monoclinic Ba2CaMoO6 [C2/m] by SevenNet-0+D3(BJ) (machine-learned potential) -> unit cell volume 300.5 Å³, number of atoms in the cell 20
cubic Al3GaSb4 [P-43m] by PBEsol -> unit cell volume (8 atoms) 233.2 Å³
Au4Cu2LiZn2 [C2/m] by HSE06 -> unit cell volume (18 atoms) 272.2 Å³, volume per atom 15.12 Å³
tetragonal Ba3Sc2O5Br2 [I4/mmm] by HSE06+D3 -> unit cell volume (Z = 2) 439.4 Å³
Zn2SSe [P-4m2] by Stillinger-Weber (force field) -> unit cell volume 170.8 Å³, number of formula units Z 2, volume per atom 21.35 Å³
Cs2MnSn3O8 [R3m] by HSE06 -> unit cell volume (hexagonal axes, 42 atoms) 764.4 Å³
tetragonal CaRhO [P42/mmc] by SevenNet-l3i5 (machine-learned potential) -> unit cell volume 100.6 Å³, number of formula units Z 2
dolomite-type BaTi(BO3)2 [R-3] by r2SCANh -> unit cell volume (hexagonal axes, 30 atoms) 359.1 Å³
Tb2ReB6 [Pbam] by r2SCAN -> unit cell volume 393.1 Å³, number of formula units Z 4, volume per atom 10.92 Å³
hexagonal In2SeS [P-6m2] by PET-OMat-S+D3(BJ) (machine-learned potential) -> unit cell volume (8 atoms) 222.9 Å³
trigonal YGa5N6 [P3m1] by LDA -> unit cell volume 143.8 Å³, number of formula units Z 1, volume per atom 11.98 Å³
diamond cubic Si [Fd-3m] by revTPSS -> unit cell volume 160.9 Å³, number of atoms in the cell 8
α-gallium sesquioxide [R-3c] by MACE-MPA-0 (machine-learned potential) -> unit cell volume (hexagonal axes) 298.8 Å³, number of atoms in the cell 30
monoclinic YZrNi2 [P21/m] by r2SCAN -> unit cell volume (Z = 2) 145.6 Å³
trigonal Ga4Al2AsSb5 [P3m1] by LDA -> unit cell volume 326.5 Å³, number of atoms in the cell 12
olivine-type sodium lutetium germanate by r2SCAN -> unit cell volume (28 atoms) 373.0 Å³
hexagonal titanium [P6/mmm] by PBEsol -> unit cell volume 49.42 Å³, number of atoms in the cell 3
La6Sb2Se3S [C2] by HSE06 -> unit cell volume 716.3 Å³, number of formula units Z 2
covellite copper(II) sulphide by BEEF-vdW -> unit cell volume 213.2 Å³, number of atoms in the cell 12
monoclinic NaEu3Ti4O12 [Pm] by r2SCAN -> unit cell volume (Z = 1) 231.2 Å³, volume per atom 11.56 Å³
orthorhombic CrRh2 [Pnma] by MACE-MPA-0 (machine-learned potential) -> unit cell volume 160.6 Å³, number of formula units Z 4, volume per atom 13.38 Å³
ZnHgSeTe [Cm] by HSE06 -> unit cell volume 465.4 Å³, number of atoms in the cell 16, volume per atom 29.08 Å³
BaCa5 [P-62m] by r2SCAN -> unit cell volume (6 atoms) 279.3 Å³
InGa2Al3P6 [P31m] by MACE-MPA-0 (machine-learned potential) -> unit cell volume 261.2 Å³, number of atoms in the cell 12
NbMo2O8 [P21/m] by r2SCAN+rVV10 -> unit cell volume (Z = 4) 572.4 Å³
tetragonal NaLi3Au2In2 [P-4m2] by PBEsol -> unit cell volume (8 atoms) 142.2 Å³
cubic Rb2NaInF6 [Fm-3m] by r2SCAN -> unit cell volume 648.8 Å³, number of atoms in the cell 40, volume per atom 16.22 Å³
trigonal Cu2Zr2Te5 [P-3m1] by r2SCAN -> unit cell volume 513.0 Å³, number of atoms in the cell 18
Nb6NiBi2 [P-62m] by PBEsol -> unit cell volume (9 atoms) 167.8 Å³
trigonal K3FeAs2O6 [P-3m1] by HSE06 -> unit cell volume 188.4 Å³, number of atoms in the cell 12
HfZr2Se6 [R-3] by PBE+D3(BJ) -> unit cell volume (hexagonal axes, Z = 3) 656.0 Å³
tetragonal RhPdH2 [P4/nmm] by PBEsol -> unit cell volume (8 atoms) 65.76 Å³, volume per atom 8.220 Å³